Computed values

With r2SCAN+U, we obtain for BaSrYWO6 (P-1) an electron density of states mass of 1.8 m_e, an effective density of conduction states at 300 K of 6.2e+19 per cm³, a distance to the next conduction band of its spin of 0.00 eV, a hole mass of 9.0 m_e, a hole density of states mass of 12 m_e and an effective density of valence states at 300 K of 1.1e+21 per cm³.
With r2SCAN with HSE06 band edges, we obtain for interstitial S in Al2S3 (I41/amd) (remark: further charges may be stable) a transition level above valence band (0/-2) of 2.36 eV and a transition level below conduction band (0/-2) of 0.23 eV.
Calculations on the PtSi/AlP(001) contact with r²SCAN yield an interface energy of 0.65 J/m².
With r²SCAN, we obtain for PtNiMnSc (F-43m, #216) a lowest optical phonon at the zone centre (negative if imaginary) of 114.0 cm⁻¹.
With r²SCAN, we obtain for ZnIrLa<sub>4</sub> (F-43m, #216) a calculated band gap of 0.0 eV.
With r²SCAN, we obtain for MnCr<sub>3</sub>Zr<sub>2</sub> (C2/m, #12) a mean Bader charge (Zr) of 1.14 e, a mean Bader charge (Cr) of -0.50 e and a mean Bader charge (Mn) of -0.80 e.
Calculations on WRh5Ir4 (P1) with r²SCAN yield a plasma frequency of 4.95 eV, a rms Fermi velocity of 3.75 ×10⁵ m/s, a resistivity times mean free path of 8.40 ×10⁻¹⁶ Ω m², a lowest plasma frequency of 4.39 eV, a highest plasma frequency of 5.65 eV and a resistivity times mean free path along best axis of 6.89 ×10⁻¹⁶ Ω m².
Calculations on BaRuGa3 (Pm-3m) with r²SCAN yield a field gradient Vzz (Ba) of 0.00 ×10²¹ V/m², a field gradient Vzz (Ru) of 0.00 ×10²¹ V/m², a field gradient Vzz (Ga) of -20.3 ×10²¹ V/m², a field gradient's asymmetry (Ga) of 0.00, a quadrupole coupling size (Ga) of 83.8 MHz and a highest NQR line (Ga) of 41.9 MHz.
Calculations on Ba4AuAsO (Cmcm) with r2SCAN+rVV10 yield a field gradient Vzz (As) of -5.83 ×10²¹ V/m², a field gradient's asymmetry (As) of 0.02, a quadrupole coupling size (As) of 43.9 MHz, a highest NQR line (As) of 21.9 MHz, a field gradient Vzz (O) of 3.87 ×10²¹ V/m² and a field gradient's asymmetry (O) of 0.00.
Calculations on Hf2Ti4C3P3 (C2/c) with r²SCAN yield a nearest neighbours (Ti–C) of 2.19 Å, a nearest neighbours (Hf–C) of 2.26 Å and a nearest neighbours (Ti–P) of 2.52 Å.
With r2SCAN+SOC, we obtain for the (110) facet of WNbTa<sub>4</sub> (P4/mmm, #123) (d<sub>slab</sub> = 9.2 Å) (remark: doubtful) a density of states within about 0.2 eV of the Fermi level of 1.031 states/eV per atom.
Calculations on the (111) surface of SrIrP (P213) (ending in Sr over P) with r²SCAN yield a work function of 3.4 eV.
With r2SCAN+U, we obtain for Mg30ZnFeO32 (P4/mmm) (at 600 K) a lattice thermal conductivity within one 100 nm grain (a) of 7.8 W/(m K), a lattice thermal conductivity within one 100 nm grain (b) of 7.8 W/(m K) and a lattice thermal conductivity within one 100 nm grain (c) of 8.2 W/(m K).
Calculations on Pb<sub>2</sub>TlBrCl<sub>4</sub> (C2/m, #12) with r2SCAN+rVV10 yield an energy above hull of 45 meV/atom, a cohesive energy of 3.21 eV/atom, a density of 6.10 g/cm³ and a formation energy with spin-orbit coupling of -1.197 eV/atom.
With HSE, we obtain for Nb on the Zr site (Nb<sub>Zr</sub>) in monoclinic ZrO<sub>2</sub> (P2<sub>1</sub>/c, #14) a transition level above valence band (+1/0) of 3.62 eV, a transition level below conduction band (+1/0) of 1.59 eV, a transition level above valence band (0/-1) of 4.30 eV and a transition level below conduction band (0/-1) of 0.90 eV.
Calculations on H<sub>2</sub>Te<sub>2</sub>O<sub>3</sub>F<sub>4</sub> (Fdd2, #43) with r2SCAN+rVV10 yield an electrons per atom (filled shells, O 2p) of 5.0, a band centre from the valence band top (filled shells, O 2p) of -2.66 eV, an electrons per atom (filled shells, F 2p) of 5.6 and a band centre from the valence band top (filled shells, F 2p) of -2.77 eV.